First-principles data

Formula, Symmetry, expt., Theory, Index of refraction calculated with HSE06, Optical birefringence from the HSE06 hybrid functional
eta-AlF3, -, AlF3 (R-3c): refractive index 1.38 (average index), "HSE06, on the structure from r2SCAN+rVV10, of the electrons alone, at long wavelengths", 1.295, 0.000
ZnCl2O8, P2_1/c, -, "HSE06, on the structure from r2SCAN+rVV10, of the electrons alone, at long wavelengths", 1.570, 0.020